First-principles data

PtNi2Te6 (#148) by PBEsol+DMFT => electronic heat capacity coefficient γ 11.889 mJ/(mol K²)
NbTaCN (#25) by PBEsol+DMFT => electronic heat capacity coefficient γ 5.296 mJ/(mol K²)
Co6TiTa (#25), biaxial ε_∥ = -1%, (001) plane by PBEsol+DMFT => electronic heat capacity coefficient γ 39.224 mJ/(mol K²)
Ba3La6Co2Cu (P-31m) by PBEsol+DMFT => electronic heat capacity coefficient γ 30.85 mJ/(mol K²)
MoOBr2 (#12), pressurized to 6 GPa by PBEsol+DMFT => electronic heat capacity coefficient γ 4.584 mJ/(mol K²)
NbHfCSb (#186) by PBEsol+DMFT => electronic heat capacity coefficient γ 2.648 mJ/(mol K²)
Fe3W2P (10-10) (#194), 8.2 Å thick layer by PBEsol+DMFT => electronic heat capacity coefficient γ 60.48 mJ/(mol K²)
Co2BaSi (#59) by PBEsol+DMFT => electronic heat capacity coefficient γ 57.52 mJ/(mol K²)
Pd7W (#225) by PBEsol+DMFT => electronic heat capacity coefficient γ 9.608 mJ/(mol K²)
InTiSeS (#160), in the ZrInSeS lattice by PBEsol+DMFT => electronic heat capacity coefficient γ 9.156 mJ/(mol K²)
FeRbSe2 (#119) by PBEsol+DMFT (remark: not the ground state) => electronic heat capacity coefficient γ 23.012 mJ/(mol K²)
Ni2PtPdGeSi (#99), uniaxial strain ε = -2.4% along [110] by PBEsol+DMFT => electronic heat capacity coefficient γ 2.766 mJ/(mol K²)
CuIn2Cl2Br2 (#139) by PBEsol+DMFT => electronic heat capacity coefficient γ 11.389 mJ/(mol K²)
Fe6B3N2 (#166), pressurized to 6 GPa by PBEsol+DMFT => electronic heat capacity coefficient γ 78.62 mJ/(mol K²)
Ni2As (Fm-3m) by PBEsol+DMFT => electronic heat capacity coefficient γ 7.557 mJ/(mol K²)
IrCr5 (#123), biaxial ε_∥ = +1.5%, (001) plane by PBEsol+DMFT => electronic heat capacity coefficient γ 20.568 mJ/(mol K²)
C15 Cr2Ta by PBEsol+DMFT => electronic heat capacity coefficient γ 8.856 mJ/(mol K²)
Ni7Pt5 (#12) by PBEsol+DMFT => electronic heat capacity coefficient γ 116.05 mJ/(mol K²)
Co3HoB2 (#191), uniaxial strain ε = +3% along [11-20] by PBEsol+DMFT => electronic heat capacity coefficient γ 9.252 mJ/(mol K²)
Fe3Se2 (#63) by PBEsol+DMFT => electronic heat capacity coefficient γ 87.25 mJ/(mol K²)
Ni4CaSi6 (#121) by PBEsol+DMFT => electronic heat capacity coefficient γ 10.20 mJ/(mol K²)
Mn2B (I4/mcm) by PBEsol+DMFT => electronic heat capacity coefficient γ 7.071 mJ/(mol K²); vs experiment: Mn2B (phase not stated): Sommerfeld coefficient = 13.761 mJ/(mol K²)
Al4Co5 (#139), under biaxial strain of -4.5% in the (001) plane, other dimensions fixed by PBEsol+DMFT => electronic heat capacity coefficient γ 33.462 mJ/(mol K²)
VWSi3C5 (#156) by PBEsol+DMFT => electronic heat capacity coefficient γ 6.61 mJ/(mol K²)